Calculations on Y2NiIr (Fm-3m) with DFT (r2SCAN) yield an absorptive part of the interband relative permittivity at 3 eV of 9.7 and an absorptive part of the interband relative permittivity at 5 eV of 10.

With DFT (r2SCAN), we obtain for Sr2Ir2Ga3 (C2/m) an absorptive part of the interband relative permittivity at 3 eV of 9.7 and an absorptive part of the interband relative permittivity at 5 eV of 5.7.

With DFT (r2SCAN), we obtain for Au4In3Sn (Pmm2, no. 25) an absorptive part of the interband relative permittivity at 3 eV of 7.1 and an absorptive part of the interband relative permittivity at 5 eV of 3.7.

With DFT (r2SCAN), we obtain for Y5PtAu2 (Pbam, no. 55) an absorptive part of the interband relative permittivity at 0.5 eV of 67, an absorptive part of the interband relative permittivity at 0.75 eV of 50, an absorptive part of the interband relative permittivity at 1 eV of 34, an absorptive part of the interband relative permittivity at 1.25 eV of 22, an absorptive part of the interband relative permittivity at 1.5 eV of 19 and an absorptive part of the interband relative permittivity at 2 eV of 15.